First-principles data

## Ba1 Cd1 Te2 in I4/mcm
HSE06 hybrid DFT results
conventional cell volume (16 atoms): 537.4 Å³
volume per atom: 33.59 Å³

## Ba1 Cu1 Ge2 Sn1 in I4mm
SevenNet-0 (machine-learned potential) results
conventional cell volume: 237.2 Å³
number of atoms in the cell: 10

## CuPt-ordered Ga2PAs in R3m
MACE-MPA-0 (machine-learned potential) results
unit cell volume (hexagonal axes): 266.5 Å³
number of atoms in the cell: 12
volume per atom: 22.20 Å³

## Pb1 S2 Sn1 in P4/mmm
PET-OMat-S (machine-learned potential) results
unit-cell volume: 104.3 Å³
number of formula units Z: 1

## ZrTiTe3 in Cmc21
r2SCAN+rVV10 results
conventional cell volume: 564.6 Å³
number of atoms in the cell: 20
volume per atom: 28.23 Å³

## Al1 Nb2 W3 in P4/mmm
HSE06 hybrid DFT results
conventional cell volume (Z = 1): 97.90 Å³
volume per atom: 16.32 Å³

## Lu1 Ni6 Se8 in Fm-3m
HSE06 hybrid DFT results
volume of the conventional unit cell (60 atoms): 1446 Å³

## AgScO2 in P63/mmc
r2SCAN meta-GGA results
volume of the unit cell: 110.2 Å³
number of atoms in the cell: 8